{"formula": "K4Ca2Sb2Te", "sg": "I4/mmm", "xc": "r2SCAN+rVV10", "ρ [g/cm^3]": 2.74, "ΔE vs. competing phases [meV per atom]": 23, "cohesive energy [eV per atom]": 2.84}